DFT results

compound, space group, theory, result
HgZn₄SeTe₄, "Cm, No. 8", PET-MAD-S 1.6 (machine-learned potential), unit cell volume (20 atoms) 570.0 Å³; volume per atom 28.50 Å³
In₂GaP₃, "P3m1, No. 156", PET-OMat-S (machine-learned potential), unit cell volume 147.5 Å³; number of atoms in the cell 6
LiMgPtSb, "F4̄3m, No. 216", LDA, unit cell volume (Z = 4) 263.5 Å³
elpasolite cesium sodium yttrium fluoride, "Fm3̄m, No. 225", PET-OMat-S (machine-learned potential), unit cell volume 776.0 Å³; number of formula units Z 4
CaAg₂P, "Cm, No. 8", rev-vdW-DF2, unit cell volume (8 atoms) 176.5 Å³; volume per atom 22.07 Å³
KAg₂SbS₄, "I4̄2m, No. 121", PBE, unit cell volume (16 atoms) 425.9 Å³; volume per atom 26.62 Å³
CuCd₂, "Fm3̄m, No. 225", PBEsol, unit cell volume (Z = 4) 233.4 Å³
Ca₂MnBr₆, "R3̄, No. 148", rev-vdW-DF2, "unit cell volume (hexagonal axes, 27 atoms) 814.3 Å³"
K₃Al₂As₃, "P2₁/m, No. 11", r2SCAN+rVV10, unit cell volume 435.0 Å³; number of formula units Z 2; volume per atom 27.19 Å³
Ti3ZnC, Pm-3m, r2SCAN, unit cell volume (Z = 1) 71.40 Å³
Cs₂SnCl₂I₂, "I4/mmm, No. 139", HSE06, unit cell volume 614.5 Å³; number of formula units Z 2; volume per atom 43.90 Å³
CoAl₅(BO₃)₆, "P3̄, No. 147", r2SCAN, unit cell volume 237.0 Å³; number of atoms in the cell 30; volume per atom 7.900 Å³